crystal  space group  functional  result
Ni2PtSi  No. 69  r2SCAN  mean Bader charge (Ni) 0.03 e; mean Bader charge (Pt) -0.99 e; mean Bader charge (Si) 0.93 e
VRh8  No. 139  r2SCAN  mean Bader charge (V) 1.31 e; mean Bader charge (Rh) -0.16 e
Sr2B5O9(OH)  No. 14  r2SCAN  mean Bader charge (Sr) 1.69 e; mean Bader charge (H) 0.56 e; mean Bader charge (B) 2.43 e; mean Bader charge (O) -1.61 e
Rb2K2ZnBi2  No. 166  r²SCAN+rVV10  mean Bader charge (Rb) 0.72 e; mean Bader charge (K) 0.75 e; mean Bader charge (Zn) -0.15 e; mean Bader charge (Bi) -1.39 e
Ta3VW6  No. 11  r2SCAN  mean Bader charge (Ta) 0.70 e; mean Bader charge (V) 0.81 e; mean Bader charge (W) -0.49 e
RhPd5  No. 123  r2SCAN  mean Bader charge (Rh) 0.11 e; mean Bader charge (Pd) -0.02 e
YCo2CP  No. 63  r2SCAN  mean Bader charge (Y) 1.80 e; mean Bader charge (Co) 0.18 e; mean Bader charge (C) -1.33 e; mean Bader charge (P) -0.84 e
SrAl2Te4  No. 87  r²SCAN+rVV10  mean Bader charge (Sr) 1.57 e; mean Bader charge (Al) 2.00 e; mean Bader charge (Te) -1.39 e
Ba3Cu3Si2  R-3m  r2SCAN  mean Bader charge (Ba) 1.11 e; mean Bader charge (Cu) -0.42 e; mean Bader charge (Si) -1.04 e
K2LiMgCl5  No. 36  r²SCAN+rVV10  mean Bader charge (K) 0.86 e; mean Bader charge (Li) 0.90 e; mean Bader charge (Mg) 1.74 e; mean Bader charge (Cl) -0.87 e
Ba2GaBi5  No. 107  r²SCAN+rVV10  mean Bader charge (Ba) 1.26 e; mean Bader charge (Ga) -0.13 e; mean Bader charge (Bi) -0.48 e
sodium metasilicate (Na2SiO3)  No. 36  r2SCAN  mean Bader charge (Na) 0.88 e; mean Bader charge (Si) 3.30 e; mean Bader charge (O) -1.68 e
Pb2Cu7(AsO4)6  P-1  r²SCAN+U  mean Bader charge (Pb) 1.56 e; mean Bader charge (Cu) 1.29 e; mean Bader charge (As) 2.82 e; mean Bader charge (O) -1.21 e
ScPd3Ga3  No. 148  r2SCAN  mean Bader charge (Sc) 1.61 e; mean Bader charge (Pd) -0.81 e; mean Bader charge (Ga) 0.27 e
Pb5Bi17O23(PO4)5  No. 8  r2SCAN  mean Bader charge (Pb) 1.43 e; mean Bader charge (Bi) 1.93 e; mean Bader charge (P) 3.85 e; mean Bader charge (O) -1.38 e
La2Ir4ZnSi3  No. 115  r2SCAN  mean Bader charge (La) 1.63 e; mean Bader charge (Ir) -1.50 e; mean Bader charge (Zn) 0.36 e; mean Bader charge (Si) 0.79 e